When TiNi2Zn (P4/mmm) is calculated with r2SCAN, the 3d orbital population per Ti atom (occupied states) is 3.0, the Ti 3d-band center vs. E_F (occupied states) is -2.63 eV, the 3d orbital population per Ni atom (occupied states) is 8.9, the Ni 3d-band center vs. E_F (occupied states) is -2.34 eV, the 3d orbital population per Zn atom (occupied states) is 10 and the Zn 3d-band center vs. E_F (occupied states) is -7.51 eV. We ran r²SCAN+U on triclinic F7O5V4 (P1) and found that its 3d orbital population per V atom (occupied states) is 2.8, its mean energy of the filled vanadium 3d states measured from the valence band edge is -3.71 eV, its 2p orbital population per O atom (occupied states) is 4.6, its mean energy of the filled oxygen 2p states measured from the valence band edge is -3.46 eV, its 2p orbital population per F atom (occupied states) is 5.6 and its mean energy of the filled fluorine 2p states measured from the valence band edge is -4.42 eV. When monoclinic Bi2In5Mg12 (C2/m) is calculated with r2SCAN, the 6p orbital population per Bi atom (occupied states) is 4.4 and the Bi 6p-band center vs. E_F (occupied states) is -2.79 eV. When monoclinic HfLaO11Ta3 (C2) is calculated with r2SCAN, the 5d orbital population per La atom (occupied states) is 1.0, the mean energy of the filled lanthanum 5d states measured from the valence band edge is -2.92 eV, the 4f orbital population per La atom (occupied states) is 0.2, the mean energy of the filled lanthanum 4f states measured from the valence band edge is -1.85 eV, the 5d orbital population per Hf atom (occupied states) is 1.6 and the mean energy of the filled hafnium 5d states measured from the valence band edge is -3.27 eV. We ran r²SCAN+rVV10 on monoclinic S6Sb3Y (P21/m) and found that its 4d orbital population per Y atom (occupied states) is 1.8, its 5s orbital population per Sb atom (occupied states) is 1.9, its mean energy of the filled antimony 5s states measured from the valence band edge is -8.43 eV, its 5p orbital population per Sb atom (occupied states) is 2.4, its 3p orbital population per S atom (occupied states) is 4.6 and its mean energy of the filled sulfur 3p states measured from the valence band edge is -2.83 eV. When orthorhombic AlLaNi2 (Pmmn) is calculated with r2SCAN, the 5d orbital population per La atom (occupied states) is 2.2, the La 5d-band center vs. E_F (occupied states) is -2.49 eV, the 4f orbital population per La atom (occupied states) is 0.2, the La 4f-band center vs. E_F (occupied states) is -1.81 eV, the 3d orbital population per Ni atom (occupied states) is 8.9 and the Ni 3d-band center vs. E_F (occupied states) is -2.01 eV. We ran r2SCAN on monoclinic Ge2Hf2Mn (C2/m) and found that its 5d orbital population per Hf atom (occupied states) is 3.2, its Hf 5d-band center vs. E_F (occupied states) is -2.38 eV, its 3d orbital population per Mn atom (occupied states) is 5.8, its Mn 3d-band center vs. E_F (occupied states) is -2.60 eV, its 4s orbital population per Ge atom (occupied states) is 1.3 and its Ge 4s-band center vs. E_F (occupied states) is -9.65 eV. When triclinic Ca2CuO8P2 (P-1) is calculated with r²SCAN+U, the 3d orbital population per Cu atom (occupied states) is 9.2, the mean energy of the filled copper 3d states measured from the valence band edge is -3.18 eV, the 3p orbital population per P atom (occupied states) is 1.0, the mean energy of the filled phosphorus 3p states measured from the valence band edge is -5.04 eV, the 2p orbital population per O atom (occupied states) is 5.1 and the mean energy of the filled oxygen 2p states measured from the valence band edge is -2.81 eV. When CaCuGe2O6 (P21/c) is calculated with r²SCAN+U, the 3d orbital population per Cu atom (occupied states) is 9.2, the mean energy of the filled copper 3d states measured from the valence band edge is -3.04 eV, the 4s orbital population per Ge atom (occupied states) is 0.6, the mean energy of the filled germanium 4s states measured from the valence band edge is -7.58 eV, the 4p orbital population per Ge atom (occupied states) is 1.0 and the mean energy of the filled germanium 4p states measured from the valence band edge is -4.54 eV. When Y2MgIn9 (P4/mmm) is calculated with r2SCAN, the 4d orbital population per Y atom (occupied states) is 2.3, the Y 4d-band center vs. E_F (occupied states) is -2.26 eV, the 5s orbital population per In atom (occupied states) is 1.2, the In 5s-band center vs. E_F (occupied states) is -5.37 eV, the 5p orbital population per In atom (occupied states) is 2.0 and the In 5p-band center vs. E_F (occupied states) is -3.28 eV. When hexagonal GeK2O9Si3 (P63/m) is calculated with r2SCAN, the 3p orbital population per Si atom (occupied states) is 0.9, the mean energy of the filled silicon 3p states measured from the valence band edge is -4.60 eV, the 2p orbital population per O atom (occupied states) is 5.2 and the mean energy of the filled oxygen 2p states measured from the valence band edge is -2.76 eV. We ran r²SCAN+rVV10 on tetragonal Ba7O2Sb3 (I4/mmm) and found that its 2p orbital population per O atom (occupied states) is 5.3 and its O 2p-band center vs. E_F (occupied states) is -4.37 eV. When monoclinic O7P2Zn2 (C2) is calculated with r2SCAN, the 3d orbital population per Zn atom (occupied states) is 9.9, the mean energy of the filled zinc 3d states measured from the valence band edge is -3.95 eV, the 3p orbital population per P atom (occupied states) is 1.1, the mean energy of the filled phosphorus 3p states measured from the valence band edge is -5.34 eV, the 2p orbital population per O atom (occupied states) is 5.1 and the mean energy of the filled oxygen 2p states measured from the valence band edge is -3.04 eV. When monoclinic PaRb2ScSe4 (P2/m) is calculated with r²SCAN+rVV10, the 4p orbital population per Se atom (occupied states) is 4.8 and the Se 4p-band center vs. E_F (occupied states) is -3.78 eV. We ran r²SCAN+rVV10 on orthorhombic CuK2MnSe4 (Fddd) and found that its 3p orbital population per K atom (occupied states) is 6.0, its K 3p-band center vs. E_F (occupied states) is -13.77 eV, its 3d orbital population per Cu atom (occupied states) is 9.6, its Cu 3d-band center vs. E_F (occupied states) is -2.49 eV, its 3d orbital population per Mn atom (occupied states) is 5.5 and its Mn 3d-band center vs. E_F (occupied states) is -2.94 eV. We ran r2SCAN on orthorhombic B2LaRh2 (Fddd) and found that its 5d orbital population per La atom (occupied states) is 1.9, its La 5d-band center vs. E_F (occupied states) is -3.14 eV, its 4f orbital population per La atom (occupied states) is 0.2, its La 4f-band center vs. E_F (occupied states) is -2.45 eV, its 4d orbital population per Rh atom (occupied states) is 8.1 and its Rh 4d-band center vs. E_F (occupied states) is -3.79 eV. We ran r2SCAN on monoclinic GaSnTi4 (C2/m) and found that its 5s orbital population per Sn atom (occupied states) is 1.3, its Sn 5s-band center vs. E_F (occupied states) is -8.16 eV, its 5p orbital population per Sn atom (occupied states) is 3.1 and its Sn 5p-band center vs. E_F (occupied states) is -3.15 eV. We ran r²SCAN+rVV10 on triclinic C16H22Cl2N2O6PdS2 (P-1) and found that its 2p orbital population per C atom (occupied states) is 2.8, its mean energy of the filled carbon 2p states measured from the valence band edge is -5.09 eV, its 2p orbital population per O atom (occupied states) is 4.7, its mean energy of the filled oxygen 2p states measured from the valence band edge is -3.35 eV, its 3p orbital population per S atom (occupied states) is 2.7 and its mean energy of the filled sulfur 3p states measured from the valence band edge is -4.14 eV. We ran r2SCAN on Pu2O2(CN2) (P-3m1) and found that its 2p orbital population per O atom (occupied states) is 4.7, its mean energy of the filled oxygen 2p states measured from the valence band edge is -4.64 eV, its 2p orbital population per N atom (occupied states) is 3.8 and its mean energy of the filled nitrogen 2p states measured from the valence band edge is -5.49 eV. When hexagonal Cl9Rb3W2 (P63/mmc) is calculated with r²SCAN+U+rVV10, the 4p orbital population per Rb atom (occupied states) is 6.0, the mean energy of the filled rubidium 4p states measured from the valence band edge is -9.79 eV, the 5d orbital population per W atom (occupied states) is 4.5, the mean energy of the filled tungsten 5d states measured from the valence band edge is -2.79 eV, the 3p orbital population per Cl atom (occupied states) is 5.5 and the mean energy of the filled chlorine 3p states measured from the valence band edge is -2.83 eV. We ran r²SCAN+rVV10 on monoclinic C13H20O5 (P21) and found that its 2p orbital population per C atom (occupied states) is 2.7, its mean energy of the filled carbon 2p states measured from the valence band edge is -4.83 eV, its 1s orbital population per H atom (occupied states) is 0.7, its mean energy of the filled hydrogen 1s states measured from the valence band edge is -4.76 eV, its 2p orbital population per O atom (occupied states) is 4.5 and its mean energy of the filled oxygen 2p states measured from the valence band edge is -3.54 eV. We ran r²SCAN+U on triclinic Mn2NbO12V3 (P1) and found that its 3d orbital population per Mn atom (occupied states) is 5.1, its mean energy of the filled manganese 3d states measured from the valence band edge is -2.65 eV, its 4d orbital population per Nb atom (occupied states) is 2.5, its mean energy of the filled niobium 4d states measured from the valence band edge is -4.74 eV, its 3d orbital population per V atom (occupied states) is 2.9 and its mean energy of the filled vanadium 3d states measured from the valence band edge is -4.60 eV. We ran r2SCAN on hexagonal Ag2O21P6Ta2 (P63/m) and found that its 4d orbital population per Ag atom (occupied states) is 9.9, its mean energy of the filled silver 4d states measured from the valence band edge is -0.59 eV, its 5d orbital population per Ta atom (occupied states) is 2.2, its mean energy of the filled tantalum 5d states measured from the valence band edge is -6.70 eV, its 3p orbital population per P atom (occupied states) is 1.0 and its mean energy of the filled phosphorus 3p states measured from the valence band edge is -6.96 eV. We ran r2SCAN on triclinic Al4Ba3O9 (P-1) and found that its 5p orbital population per Ba atom (occupied states) is 5.9, its mean energy of the filled barium 5p states measured from the valence band edge is -10.27 eV, its 3p orbital population per Al atom (occupied states) is 0.7, its mean energy of the filled aluminum 3p states measured from the valence band edge is -2.85 eV, its 2p orbital population per O atom (occupied states) is 5.3 and its mean energy of the filled oxygen 2p states measured from the valence band edge is -1.74 eV.